monoclinic InY6Si2Se3 (No. 12)
functional: r2SCAN+rVV10
volume: 25 Å³ per atom